{"compound": "Ge1 N1 O2 Y1", "space_group": "I212121, #24", "method": "r²SCAN", "remark": "doubtful", "hole eff. mass (directional harmonic avg.) [mₑ]": 1.502}
{"compound": "Ga1 In1 Pd1", "space_group": "Pnma, #62", "method": "r²SCAN", "unscreened Drude plasma energy [eV]": 5.60, "minimum Drude plasma frequency over polarization directions [eV]": 4.55, "lowest plasmon frequency [eV]": 13.22, "LSPR quality factor −ε′/ε″ (λ = 633 nm)": 0.64, "α_s (opaque sample) [%]": 28, "fraction of daylight transmitted by a 10-nm-thick film [%]": 24}
{"compound": "ScHO", "space_group": "F-43m", "method": "an optimally tuned hybrid", "calculated energy gap [eV]": 5.3}
{"compound": "Ge3 Rh2 Ru1 Sc3", "space_group": "Amm2, #38", "system": "(011) face, outermost layer Rh, subsurface Ge and, on the other side, outermost layer ScRhGe, subsurface Ru", "method": "r²SCAN", "average surface formation energy [J m-2]": 2.09, "mean surface stress (f_xx + f_yy)/2 (tension positive) [N/m]": 1.6}